According to r2SCAN, AuGa₄NiY₂ [Amm2] has a D(E_F) of 0.23 per eV per atom. According to r2SCAN, NaLa(CO3)2 [Pmc21] has a powder d_eff of 1.60 pm/V, a maximum SHG coefficient d for parallel pump and harmonic polarizations of 2.48 pm/V and a Miller's delta of 0.229 pm/V. At the r2SCAN level, CuIr₂Zn₃ [Cmmm] shows a computed bandgap energy of 0.00 eV. At the r2SCAN+rVV10 level, C₁₀H₁₂Br₂O₂ [P-1] shows a m_h* (5° from b*) of 1.8 m_0, a valence-band hole effective mass at an angle of 4° to a of 4.0 m_0 and a hole effective mass at 2° from the normal to the ab plane of 36 m_0. According to HSE06 + spin-orbit coupling, ordered Ba₁.₅Sr₀.₅Ge [Ibam] has a conductivity-to-relaxation-time ratio (undoped, a direction, 300 K) of 0.013 ×10¹⁸ per Ω m s, a conductivity-to-relaxation-time ratio (undoped, a direction, 600 K) of 0.39 ×10¹⁸ per Ω m s, a conductivity-to-relaxation-time ratio (undoped, a direction, 900 K) of 1.6 ×10¹⁸ per Ω m s, a σ_b/τ (undoped, 300 K) of 0.0020 ×10¹⁸ per Ω m s, a σ_b/τ (undoped, 600 K) of 0.067 ×10¹⁸ per Ω m s and a σ_b/τ (undoped, 900 K) of 0.30 ×10¹⁸ per Ω m s. According to r2SCAN+rVV10, InNSnSr₂ [P2₁/m] has a R(450 nm) of 46 %, a R(550 nm) of 44 %, a R(633 nm) of 40 % and a R(650 nm) of 40 %. According to r2SCAN, Cu₂LiP₂Sm [P-3m1] has a bare Drude plasma energy of 2.07 eV, a lowest principal unscreened plasma frequency of 1.96 eV, a lowest plasmon energy of 16.43 eV, an opaque-surface solar absorptance α_sol of 56 %, a visible light transmittance of a 10 nm film of 32 % and a width of the energy range where the principal components of Re ε differ in sign of 0.00 eV. At the PBEsol level, a neutral Al-on-Fe antisite (14-fold site) in Fe6Al2B [P-62m] (27-atom cell, from the pure elements) shows a formation enthalpy of 0.19 eV. At the r2SCAN+rVV10 shifted to the HSE06 gap level, Na₂PaSe₆U₂ [C2/m] shows a computed absorption onset relative to the band gap of 0.05 eV, an optical absorption edge at 10 μm⁻¹ (direct transitions only) of 1.03 eV, a direct-transition absorption coefficient α(589 nm) of 10 per μm and an ideal PCE at 0.5 μm absorber thickness (direct transitions only) of 25.0 %. At the r2SCAN level, Mo₄Sc₃ [I4/mmm] shows a ratio of absorption cross-section to particle volume for a small sphere suspended in water at wavelengths of 400 to 700 nm of 11 μm²/μm³ and a ratio of absorption cross-section to particle volume for a small sphere suspended in water at wavelengths of 700 to 1350 nm of 4.3 μm²/μm³. According to r2SCAN, AgO₄Ru [I-4] has a B/G of 1.91, a longitudinal sound velocity v_L of 2.27 km/s, a S-wave velocity V_S of 1.26 km/s, a v_m of 1.40 km/s, a Debye temp. of 165 K and a minimum lattice thermal conductivity κ_min of 0.42 W/(m·K). According to HSE06, ordered W₀.₅Mo₀.₅Ru₃ [P-6m2] has an average DOS within approximately ±0.2 eV of the Fermi level of 0.813 states/eV per atom. According to r2SCAN, Co₄CrHf [F-43m] has an average Hf Bader charge of 1.53 e, an average Cr Bader charge of 0.52 e and an average Co Bader charge of -0.51 e. At the LDA level, Br₂NiO₂Sr₂ [I4/mmm] (spins ferromagnetic) shows a net magnetization of 0.10 μB per atom. At the HSE06 level, the (11-20) facet of Al₂In₃P₄Sb [R3m] (4.1 Å film) shows a surface electron affinity χ of 3.42 eV. According to r2SCAN, Ag₃BiCd₂O₆ [C2/m] (-2% biaxial strain in the (010) plane) has a longest Bi–neighbour distance in the first coordination sphere of 2.118 Å and a (010) out-of-plane strain of 2.260 %.